DFT results

Compound & Symmetry & Functional & Remark & Total spin moment [μB/formula unit] \\
\hline
rhombohedral tantalum zinc carbide (Ta$_{13}$ZnC$_{14}$) & R$\bar{3}$ & DFT (r2SCAN) & - & 0.00 \\
monoclinic Fe-Pd-Pt-Ni compound FePd$_2$PtNi$_4$ & P2/m & BEEF-vdW & another spin order may be lower & 6.57 \\
VCl2 & C2/m & r2SCAN+rVV10 & - & 0.00 \\
rhombohedral BeAl$_2$O$_4$ (beryllium aluminate) & R$\bar{3}$ & DFT (r2SCAN) & - & 0.00 \\